Calculated properties

Compound & Symmetry & Case & Functional & Median free path of the heat carriers [nm] & Median group speed of heat-conducting phonon modes [km/s] & Median phonon scattering time for heat-carrying modes [ps] \\
\hline
CaO5Sn2 & Cmcm & at 600 kelvin & r²SCAN & 7.5 & 2.7 & 2.3 \\
Ba4ORbSb3 & I4/mcm & at 300 kelvin & r2SCAN+rVV10 & 18 & 1.6 & 11 \\
BaGeO4Pb & P2_12_12_1 & at 300 kelvin & r²SCAN & 32 & 1.7 & 17 \\
stannite Cu2S4SiZn & - & at 300 kelvin & r²SCAN & 180 & 2.9 & 47 \\